Computed values

Compound  Space group  System  Method  Remark  Result
RuMn3Ti2  P6_3/mmc, no. 194  -  r2SCAN  -  principal EFG component Vzz at the Ti site -0.66 ×10²¹ V/m²; titanium electric field gradient (EFG) asymmetry parameter 0.16; absolute value of the nuclear quadrupole coupling constant of titanium 3.92 MHz; highest-frequency Ti NQR line 0.839 MHz; principal EFG component Vzz at the Mn site 2.10 ×10²¹ V/m²; manganese electric field gradient (EFG) asymmetry parameter 0.81
K2AgAsO4  I-4  -  r2SCAN  -  nearest-neighbour bond length d(As–O) 1.70 Å; nearest-neighbour bond length d(Ag–O) 2.32 Å; nearest-neighbour bond length d(K–O) 2.60 Å
CdNaRbO2  C2/m, no. 12  -  r2SCAN  -  formation energy from the elements -1.29 eV atom⁻¹
Ir2Ni  P-3m1, no. 164  -  LDA (VWN)  -  DOS within ~0.2 eV of EF 1.331 states/eV per atom; mean Fermi velocity ⟨vF⟩ 3.848 10⁵ m/s; maximum site-projected spin moment 0.000 μB
GaNi2Ti2  Cmmm, no. 65  -  SevenNet-l3i5 (machine-learned potential)  doubtful: it relaxed to a cell whose proportions differ from the given one's by over 8%  lowest optical phonon frequency at Γ (imaginary shown as negative) 53.17 1/cm
CrSi4O10  P-1  -  r2SCAN+U  -  spin splitting between the valence band edges 1.00 eV; fully spin-polarised energy range at the bottom of the conduction band 1.18 eV
InBeKF4  P2_1/m, no. 11  -  r2SCAN+rVV10  -  formation energy from the elements -2.94 eV atom⁻¹
InZn2Ca2  P4/mbm, no. 127  V(Ca) (q = 0), relative to the pure elements, supercell of 30 atoms  MACE-MPA-0 (machine-learned potential)  -  E_f 1.90 eV
Mg3CaC6  Pm, no. 6  -  PBEsol  -  cell volume per atom 13.5 Å3/atom
BiSn2Mg4  P2_1/m, no. 11  119Sn Mössbauer spectrum  r2SCAN  -  site-averaged isomer shift δIS (CaSnO3 or SnO2 reference) 2.23 mm/s
Zr3TiAs2  Immm  -  r2SCAN  -  Drude plasma energy ħΩ_p 2.41 eV; root-mean-square Fermi velocity 3.35 ×10⁵ m/s; λ × ρ0 32.3 ×10⁻¹⁶ Ω m²; minimum plasma frequency 1.97 eV; highest plasma frequency ωp in any direction 2.71 eV; resistivity–mean free path product along the best axis 25.0 ×10⁻¹⁶ Ω m²
GaInAu2  P2_1/m, no. 11  (001) face, outermost layer a half-occupied layer of Ga, subsurface Au  r2SCAN  -  WF 4.56 eV